First-principles data

DFT-r2SCAN gives tetragonal ordered Zr0.5Ti1.5Pd [#99] an interband ε2 (0.5 eV) of 58, an interband ε2 (0.75 eV) of 50, an interband ε2 (1 eV) of 38, an interband ε2 (1.25 eV) of 36, an interband ε2 (1.5 eV) of 38 and an interband ε2 (2 eV) of 30. DFT-r2SCAN gives orthorhombic CaLaRhCu [#38] a quadrupole coupling size (Cu) of 24.2 MHz and a highest NQR line (Cu) of 13.9 MHz.